DFT results

formula & space group & method & remark & result \\
\hline
Ga$_3$P$_2$As & Imm2 & DFT (PBEsol) & - & density 4.581 g cm⁻³; average nearest-neighbor distance 2.367 Å; cell parameter a 3.899 Å; b-axis length 11.69 Å; cell length c 5.505 Å; mean Ga-site bond distance (CN = 4) 2.386 Å \\
MoSiO$_2$(PO$_4$) & C2/c & r2SCAN+U+rVV10 & - & density 3.72 g cm⁻³; E$_{compound}$ − E$_{competing}$ phases 71 meV per atom \\
amorphous niobium lanthanum oxide (La/(Nb+La) = 0.42) & - & r2SCAN+rVV10 & a learned potential made the glass & density 5.262 g cm⁻³; Young's modulus 66.804 GPa; average cation CN 6.411; average bond distance 2.234 Å; ΔE$_f$ -3.267 eV atom⁻¹ \\
ZnCoAl4O8 & F-43m & r2SCAN+U & - & density 4.51 g cm⁻³; E$_{compound}$ − E$_{competing}$ phases 1 meV per atom \\